Q: What does r²SCAN give for monoclinic FeSbTe (space group P2₁/c) (+2.25% strain along the [100] axis, no transverse cell relaxation) (remark: doubtful)?
A: The CBM effective mass is 2.77 m₀.

Q: What does PBEsol+U give for Li2MgZnN2 (space group R3m)?
A: The CBM effective mass is 0.19 m₀.

Q: What does LDA give for KNaCdSnS4 (space group I-4) (remark: doubtful: it relaxed to a cell whose proportions differ from the given one's by over 8%)?
A: The CBM effective mass is 0.26 m₀.

Task: estimate the r²SCAN+rVV10 result for RbCu2SbBr6 (space group R-3).
Answer: CBM effective mass 0.75 m₀

Q: What does r²SCAN+D3(BJ) give for cubic KCs₃H₄ (space group Pm-3m)?
A: The CBM effective mass is 0.53 m₀.

Task: estimate the PBEsol result for TlAsP2Se6 (space group P21) (on the lattice of TlAsP2S6).
Answer: CBM effective mass 0.31 m₀

Q: What does r²SCAN+D3(BJ) give for tetragonal Ca₂LiSbO (space group P4/mmm)?
A: The CBM effective mass is 0.15 m₀.

Task: estimate the r²SCAN+U result for Mn3F10 (space group P-1).
Answer: CBM effective mass 5.70 m₀

Q: What does r²SCAN+rVV10 give for tetragonal Ba₃SiS₅ (space group I4/mcm)?
A: The CBM effective mass is 1.20 m₀.

Q: What does PBEsol give for monoclinic AlScO₃ (space group P2₁/m)?
A: The CBM effective mass is 2.75 m₀.

Q: What does r²SCAN give for NdGdCu2O2S2 (space group P4mm)?
A: The CBM effective mass is 0.41 m₀.

Q: What does r²SCAN+rVV10 give for C10H10Cl2N2S2Zn (space group C2/c)?
A: The CBM effective mass is 5.20 m₀.